Q: What does r2SCAN+rVV10 give for ZrGaCuTe3 in P2_1/m?
A: The hydrostatic bulk modulus is 35.5 GPa.

Q: What does r2SCAN meta-GGA give for TiCu4Te4 in I-42m?
A: The lowest optical phonon at the zone centre (negative if imaginary) is 63.62 cm⁻¹, the mean electronic relative permittivity is 11.86 and the long-wavelength refractive index (mean over directions) is 3.444.

Q: What does r2SCAN meta-GGA give for AgPS in Pnma?
A: The elastic constant (C44) is 27.5 GPa, the elastic constant (C55) is 24.5 GPa and the elastic constant (C66) is 4.9 GPa.

Q: What does r2SCAN meta-GGA give for Pt7Ni5 in Pmm2?
A: The states at the Fermi level is 0.61 per eV per atom.

Task: estimate the r2SCAN meta-GGA result for MgBiO2F in P2_1/m.
Answer: electron mass within layers 0.92 m_e, electron density of states mass 1.9 m_e, effective density of conduction states at 300 K 6.7e+19 per cm³, distance to the next conduction band 0.54 eV, hole mass 4.6 m_e and hole mass within layers 4.1 m_e

Q: What does r2SCAN+U give for Cs2Cu3VF12 in Cm?
A: The nearest neighbours (V–F) is 1.84 Å, the nearest neighbours (Cu–F) is 1.90 Å and the nearest neighbours (Cs–F) is 3.07 Å.

Task: estimate the r2SCAN meta-GGA result for Ba2In3GaAl4 in P-4m2.
Answer: mean Bader basin volume (Ba) 27.8 Å³, mean Bader basin volume (In) 32.4 Å³, mean Bader basin volume (Ga) 26.9 Å³ and mean Bader basin volume (Al) 19.6 Å³

Task: estimate the r2SCAN meta-GGA result for a randomly substituted solid solution of Si1.889Te1.111N4 in P6_3/m (remark: The cell didn't keep the structure that is given, since its atoms moved up to 1.8 Å from their sites, so its values are those of a distorted form).
Answer: energy of formation -0.25 eV/atom

Task: estimate the r2SCAN meta-GGA result for Ga2Co in P4/mmm.
Answer: density 7.84 g/cm³, cohesive energy 3.63 eV/atom and states at Fermi level 0.324 per eV per atom

Q: What does r2SCAN+rVV10 with HSE06 band edges give for CaI2(0001)/Si(110), fit 2?
A: The valence offset (film less substrate) is -1.49 eV and the conduction offset (film less substrate) is 1.67 eV.

Task: estimate the r2SCAN meta-GGA result for Al4Au6Ca in P-6m2.
Answer: energy of formation -0.50 eV/atom

Q: What does r2SCAN meta-GGA give for TlPF6 in R-3m?
A: The calculated smallest direct gap is 6.690 eV.

Task: estimate the r2SCAN+rVV10 result for La4GeSe2S in Imma.
Answer: quadrupole coupling size (S) 1.44 MHz and highest NQR line (S) 0.761 MHz

Task: estimate the r2SCAN+rVV10 result for C16H38Cl2CuN6O8 in P-1.
Answer: nearest neighbours (N–H) 1.02 Å, nearest neighbours (H–C) 1.09 Å, nearest neighbours (N–C) 1.43 Å, nearest neighbours (O–Cl) 1.44 Å and nearest neighbours (N–Cu) 2.00 Å

Q: What does r2SCAN meta-GGA give for GaZnNiCo in F-43m?
A: The colour CIELAB (L*) is 79, the colour CIELAB (a*) is 4, the colour CIELAB (b*) is 10 and the colour CIELAB (C*) is 11.

Q: What does HSE06 with spin–orbit coupling give for holes in Sr3Sc2TeO9 in P-3m1?
A: The Seebeck coefficient at 300 K (doping 1e+18 per cm³) is 583 μV/K, the Seebeck coefficient at 300 K (doping 1e+19 per cm³) is 387 μV/K, the Seebeck coefficient at 300 K (doping 1e+20 per cm³) is 211 μV/K and the Seebeck coefficient at 300 K (doping 1e+21 per cm³) is 114 μV/K.

Q: What does r2SCAN meta-GGA give for Ni2TaB2 in I4/mmm?
A: The states at the Fermi level is 0.41 per eV per atom.

Q: What does r2SCAN meta-GGA give for Ga3As2Sb in P3m1 (at the lattice parameters of Al3As2Sb)?
A: The mean distance to the nearest neighbour is 2.491 Å and the mean distance from the Ga site to its 4 nearest neighbours is 2.534 Å.

Task: estimate the r2SCAN meta-GGA result for Ga4CaSr2 in Immm.
Answer: interband ε2 (0.5 eV) 19, interband ε2 (0.75 eV) 21, interband ε2 (1 eV) 20, interband ε2 (1.25 eV) 18, interband ε2 (1.5 eV) 19 and interband ε2 (2 eV) 16

Task: estimate the r2SCAN meta-GGA result for BeLi2SiO4 in C222_1 (calculated at 300 K).
Answer: median free path (heat carriers) 80 nm, median speed (heat carriers) 5.0 km/s and median lifetime (heat carriers) 13 ps

Q: What does r2SCAN meta-GGA give for Zn9Ti2Zr in R-3m?
A: The bulk modulus is 116 GPa.

Task: estimate the PBE0 result for the (Hf_Ge + N_O) complex in alpha-quartz GeO2 in P3_121 (remark: the host may rearrange around Hf_Ge–N_O(+2); the host may rearrange around N_O(+2)).
Answer: binding energy (positive if they attract) (Hf_Ge(0) + N_O(+2) → Hf_Ge–N_O(+2)) 0.77 eV

Q: What does Meep, on r2SCAN+rVV10 give for In2AuAgTe2Se2 in C2?
A: The wire-grid extinction ratio at 248 nm is 39.9 dB and the wire-grid transmittance at 248 nm is 43 %.

Task: estimate the r2SCAN+D3(BJ) result for a nanosheet of NiMg2Br6 in C2/m (layer count 2).
Answer: cleavage energy 0.22 J/m2

Q: What does r2SCAN meta-GGA give for In3Au10 in P6_3/m?
A: The density is 16.18 g/cm³, the energy above competing phases is -2 meV/atom, the cohesive energy is 3.32 eV/atom and the states at Fermi level is 0.29 per eV per atom.

Task: estimate the r2SCAN with HSE06 band edges result for Zr on Dy's site in Sr2DyNbO6 in P21/c (in the growth that favours it most) (remark: further charges may be stable).
Answer: formation energy with Fermi level in mid gap -1.71 eV

Task: estimate the r2SCAN meta-GGA result for Zn2IrBa2 in C2/m.
Answer: shear modulus 14.5 GPa, Young's modulus 37.1 GPa, Poisson ratio 0.28, density 6.70 g/cm³, hydrostatic bulk modulus 27.1 GPa and universal anisotropy index 0.23

Task: estimate the r2SCAN+rVV10 shifted to the HSE06 gap result for C8H11NO2S in P-1.
Answer: refractive index at long wavelengths 1.72, electronic permittivity 2.97, refractive index at 589 nm 1.76, birefringence at long wavelengths 0.275, birefringence at 589 nm 0.307 and Abbe number 29

Q: What does r2SCAN meta-GGA give for SnRhNiLaSb in P4/nmm?
A: The absorption of a small sphere in water (400 to 700 nm) is 18 μm²/μm³ and the absorption of a small sphere in water (700 to 1350 nm) is 5.9 μm²/μm³.

Task: estimate the r2SCAN meta-GGA result for CaB6 in Pm-3m.
Answer: mean Bader basin volume (Ca) 13.1 Å³ and mean Bader basin volume (B) 9.6 Å³

Q: What does r2SCAN meta-GGA give for the (1 0 3) facet of AlPt2TiSr in I-4m2 (terminated by Al over Pt)?
A: The work function is 3.62 eV.

Q: What does r2SCAN meta-GGA give for cubic perovskite SrNbO3 in Pm-3m?
A: The shear modulus is 90 GPa and the Young's modulus is 234 GPa.